{"compound": "monoclinic SrZrAs2O8", "space_group": "C2/m", "method": "r2SCAN", "cell volume [Å³]": 359.8, "number of atoms in the cell": 24, "volume per atom [Å³]": 14.99}
{"compound": "cubic ZrNb2", "space_group": "Fd-3m", "method": "PBEsol", "cell volume [Å³]": 468.1, "number of formula units Z": 8, "volume per atom [Å³]": 19.50}
{"compound": "rhombohedral Au2PSe", "space_group": "R-3m", "method": "PET-MAD-S 1.6 (machine-learned potential)", "cell volume (hexagonal axes) [Å³]": 225.0, "number of atoms in the cell": 12, "volume per atom [Å³]": 18.75}
{"compound": "cubic Mg6Ga2N", "space_group": "Fm-3m", "method": "r2SCAN", "cell volume (Z = 4) [Å³]": 630.9}
{"compound": "monoclinic Rb3NbCO8", "space_group": "Cm", "method": "HSE06", "cell volume (Z = 2) [Å³]": 466.8}
{"compound": "trigonal Bi2Se", "space_group": "P-3m1", "method": "rev-vdW-DF2", "cell volume (12 atoms) [Å³]": 374.8, "volume per atom [Å³]": 31.23}
{"compound": "orthorhombic La2Rh5PtB4", "space_group": "Pmmm", "method": "r2SCAN", "cell volume (12 atoms) [Å³]": 165.7}
{"compound": "TaNO", "space_group": "C2/m", "method": "PBEsol", "cell volume (24 atoms) [Å³]": 322.2}